garnet-type Ca3Ga2Ge3O12 / DFT (PBEsol) / cell volume (160 atoms): 1838 Å³
Cd1 Mg3 O8 Pb2 in R-3m / MACE-MPA-0 (machine-learned potential) / cell volume (hexagonal axes): 550.4 Å³ / number of formula units Z: 3 / volume per atom: 13.10 Å³
Ge3 S1 Se4 Sn2 in R3m / DFT (r2SCAN) / cell volume (hexagonal axes): 745.9 Å³ / number of formula units Z: 3
TlSrF3 in Pm-3m / DFT (PBEsol) (remark: doubtful: two programs disagree under PBEsol) / cell volume (5 atoms): 103.3 Å³
Hg2 S1 Se1 in Pmm2 / Stillinger-Weber (force field) / cell volume: 319.0 Å³ / number of formula units Z: 3
Co3 Ir1 P4 Ti4 in P-43m / DFT (r2SCAN) / cell volume: 167.8 Å³ / number of formula units Z: 1 / volume per atom: 13.98 Å³
Mo1 Se1 Te1 in P6_3mc / optB88-vdW / cell volume (Z = 2): 146.0 Å³
Ni3 V2 in Cmcm / PET-OMat-S (machine-learned potential) / cell volume: 233.9 Å³ / number of atoms in the cell: 20 / volume per atom: 11.70 Å³
Ag1 Mg1 Pt1 Zr1 in F-43m / SevenNet-0 (machine-learned potential) / cell volume: 293.0 Å³ / number of formula units Z: 4
Ti2TaCN2 in Imm2 / DFT (r2SCAN) / cell volume (Z = 2): 121.3 Å³
Ag in Fm-3m / DFT-LDA / cell volume: 64.54 Å³ / number of atoms in the cell: 4 / volume per atom: 16.14 Å³
BSiPN4 in R3 / DFT (PBEsol) / cell volume (hexagonal axes): 248.5 Å³ / number of atoms in the cell: 21
P1 Se1 Zn1 in Pmn2_1 / vdW-DF-cx / cell volume (Z = 2): 117.9 Å³
Al2 Nb2 Ru5 Ti1 in P4/mmm / MACE-MPA-0 (machine-learned potential) / cell volume (Z = 1): 148.0 Å³
Fe2 O5 Pb2 in Ima2 / r2SCAN+U / cell volume (36 atoms): 514.4 Å³
KCaF3 (potassium calcium fluoride) in R-3c / r2SCAN0 / cell volume (hexagonal axes, Z = 6): 496.5 Å³
Ca3 F8 Mg1 in Immm / PET-OMat-S+D3(BJ) (machine-learned potential) / cell volume (Z = 2): 354.2 Å³
B2 N1 P1 in Pmc2_1 / PET-OMAD-S (machine-learned potential) / cell volume (Z = 2): 68.78 Å³ / volume per atom: 8.597 Å³
Au2 In1 in Fd-3m / r2SCAN+rVV10 / cell volume: 478.4 Å³ / number of atoms in the cell: 24
ZrNbGa4 in P6/mmm / PET-OMat-S (machine-learned potential) / cell volume (Z = 1): 103.0 Å³ / volume per atom: 17.17 Å³
Co1 Pt1 Ru1 Si6 in P3m1 / PET-OMat-S (machine-learned potential) / cell volume: 132.9 Å³ / number of atoms in the cell: 9
Zr3Te2Se in R32 / DFT (r2SCAN) / cell volume (hexagonal axes, 18 atoms): 411.0 Å³
Hf1 Ni3 P4 Pd1 Ti2 in Pm / MACE-MPA-0 (machine-learned potential) / cell volume (Z = 1): 158.6 Å³ / volume per atom: 14.42 Å³
MnFe in Cmmm / MEAM (force field) / cell volume (Z = 6): 145.4 Å³